Computed values

In$_{3}$Al$_{2}$PSb$_{4}$ (C2, no. 5), ε$_{biax}$ = -3% in the (001) plane
functional: r²SCAN
directionally averaged hole effective mass (harmonic mean): 0.169 m_e
energy difference ΔE with respect to the unstrained lattice: 16.80 meV/atom
avg. in-plane stress (+ = tension): -2.995 GPa

CuInSe2 (I-42m)
functional: r²SCAN
directionally averaged hole effective mass (harmonic mean): 2.686 m_e
observed: CuInSe2 (chalcopyrite, I-42d): hole mass = 0.7 m_e

Ag$_{2}$ScBO$_{4}$ (I$\bar{4}$, no. 82)
functional: GGA-PBEsol
remark: doubtful
directionally averaged hole effective mass (harmonic mean): 1.896 m_e

Ca$_{3}$In$_{3}$S$_{3}$ICl$_{2}$ (Cm, no. 8)
functional: rVV10
directionally averaged hole effective mass (harmonic mean): 0.605 m_e
isotropic shear modulus μ (Hill approximation): 10.85 GPa
aggregate Young's modulus Y (VRH): 27.84 GPa
highest zone-center phonon frequency of the computed cell: 252.6 cm-1
CaInSCl–CaInSI mixing energy (R3m endmembers as reference): 3.702 meV/atom
Poisson's ratio from the Hill-averaged bulk and shear moduli: 0.282

Cd$_{7}$S$_{3}$SeTe$_{3}$ (R3m, no. 160)
functional: r²SCAN
directionally averaged hole effective mass (harmonic mean): 0.263 m_e

HfSnSSe3 (P3m1)
functional: optB88-vdW
remark: doubtful: the gap is so narrow that the bands may be inverted
directionally averaged hole effective mass (harmonic mean): 0.265 m_e

HfZrS2Se2 (Cm), sheet, 1 layer
functional: r2SCAN+D3(BJ)
directionally averaged hole effective mass (harmonic mean): 0.232 m_e

AuScTe2 (I-42d)
functional: AM05
directionally averaged hole effective mass (harmonic mean): 0.982 m_e

CdAl$_{2}$Se$_{4}$ (I$\bar{4}$, no. 82), lattice fixed to that of CdAl$_{2}$S$_{4}$
functional: GGA-PBEsol
directionally averaged hole effective mass (harmonic mean): 0.321 m_e

SrCdOSe (P6$_{3}$mc, no. 186)
functional: PBEsol+D3
directionally averaged hole effective mass (harmonic mean): 0.369 m_e

Mg$_{2}$Zn$_{2}$TeS$_{3}$ (Cm, no. 8)
functional: r²SCAN
remark: doubtful
directionally averaged hole effective mass (harmonic mean): 0.480 m_e

ZnThN$_{2}$ (Pmmn, no. 59)
functional: rVV10+SOC
directionally averaged hole effective mass (harmonic mean): 1.457 m_e
isotropic shear modulus μ (Hill approximation): 43.15 GPa
aggregate Young's modulus Y (VRH): 113.2 GPa
highest zone-center phonon frequency of the computed cell: 568.9 cm-1
Poisson's ratio from the Hill-averaged bulk and shear moduli: 0.311
polycrystalline longitudinal elastic wave velocity v$_{l}$: 4.306 km/s

Sn2SSe3 (C2/m), C2/m order with 46% unlike pairs
functional: r2SCAN+D3(BJ)
directionally averaged hole effective mass (harmonic mean): 0.649 m_e
energy difference ΔE with respect to the Cm arrangement having 50% dissimilar-atom pairs: 0.186 meV/atom

Rb2SBr4I2 (C2/m)
functional: GGA-PBEsol
remark: doubtful
directionally averaged hole effective mass (harmonic mean): 0.843 m_e

CsRb3S2 (P-4m2)
functional: DFT-LDA
directionally averaged hole effective mass (harmonic mean): 1.858 m_e

Li2GeF6 (P321)
functional: GGA-PBEsol
remark: doubtful
directionally averaged hole effective mass (harmonic mean): 5.646 m_e